Computed values

Formula, Symmetry, Theory, Result
Al, Fm-3m, WC, volume of the unit cell 64.95 Å³; number of atoms in the cell 4
Co₃Cu₃Sn₂, "R3m, No. 160", DFT-PBEsol, volume of the unit cell (hexagonal axes) 313.1 Å³; number of atoms in the cell 24
LaB₂, "P6/mmm, No. 191", PET-MAD-S 1.6 (machine-learned potential), volume of the unit cell 41.01 Å³; number of formula units Z 1
Li₂Mg₃Ge₂Se₈, "P2₁/m, No. 11", DFT (r2SCAN), volume of the unit cell (Z = 2) 681.0 Å³